## KCs3Te2 in P-4m2
vdW-DF results
cell volume: 339.8 Å³
number of formula units Z: 1
volume per atom: 56.64 Å³

## Au2BeBr4 in I-42m
rSCAN results
cell volume V: 398.8 Å³
number of atoms in the cell: 14
volume per atom: 28.49 Å³

## AgLiH2 in R-3m
DFT (PBEsol) results
cell volume (hexagonal axes): 109.0 Å³
number of atoms in the cell: 12
volume per atom: 9.083 Å³

## TaNa3Se4 in I-42m
SevenNet-0 (machine-learned potential) results
unit-cell volume (Z = 2): 527.2 Å³

## Zn2Zr4O in Fd-3m
DFT (r2SCAN) results
cell volume V: 1923 Å³
number of atoms in the cell: 112

## Sc6ZnSe2 in P-62m
DFT (r2SCAN) results
cell volume (Z = 1): 182.7 Å³

## YRh2Pt in R-3m
DFT (r2SCAN) results
unit cell volume (hexagonal axes): 628.2 Å³
number of formula units Z: 9

## Mo2RhPt in Pmmm
DFT (r2SCAN) results
unit cell volume (Z = 1): 59.47 Å³

## PdTeS in P-1
r2SCAN+rVV10 results
volume of the conventional unit cell (6 atoms): 124.9 Å³

## Fe2SBr2 in Cmcm
r2SCAN+U+rVV10 results
volume of the conventional unit cell (Z = 4): 524.2 Å³
volume per atom: 26.21 Å³

## Rh2Au2O7 in Fd-3m
DFT (r2SCAN) results
unit cell volume: 1007 Å³
number of formula units Z: 8

## ZnPt2Mg3 in Cmmm
DFT (r2SCAN) results
cell volume V: 191.5 Å³
number of atoms in the cell: 12

## BiMgRaH in P3m1
hybrid DFT (HSE06) results
volume of the unit cell (4 atoms): 112.6 Å³

## Ni2O3 in R-3
r2SCAN+U results
cell volume V (hexagonal axes): 272.7 Å³
number of atoms in the cell: 30

## Ni2Cu3Zn2 in R-3m
DFT (r2SCAN) results
unit cell volume (hexagonal axes): 242.8 Å³
number of formula units Z: 3

## CoNi3V4 in P4/mmm
DFT (PBEsol) results
conventional cell volume (8 atoms): 93.05 Å³
volume per atom: 11.63 Å³

## defect chalcopyrite SnHg2Se4
hybrid DFT (HSE06) results
volume of the unit cell (Z = 2): 409.5 Å³
volume per atom: 29.25 Å³

## Pt2NiBa2 in P-3m1
PET-OMat-S (machine-learned potential) results
cell volume V (Z = 1): 162.3 Å³

## Ta2IrO7 in Pnna
r2SCAN+rVV10 results
volume of the conventional unit cell: 460.0 Å³
number of atoms in the cell: 40

## A15 V3Si in Pm-3n
DFT (LDA) results
volume of the conventional unit cell: 97.88 Å³
number of formula units Z: 2

## Ag2S in Pn-3m
PBE+D3 results
remark: doubtful
volume of the conventional unit cell (6 atoms): 155.3 Å³

## C9H14N2O7 in P21
r2SCAN+rVV10 results
unit-cell volume (Z = 2): 535.0 Å³

## PbClI in F-43m
MACE-MPA-0 (machine-learned potential) results
cell volume V: 428.2 Å³
number of atoms in the cell: 12
volume per atom: 35.68 Å³

## SbVTe4 in P-6m2
PBE+D3(BJ) results
unit cell volume (Z = 1): 160.0 Å³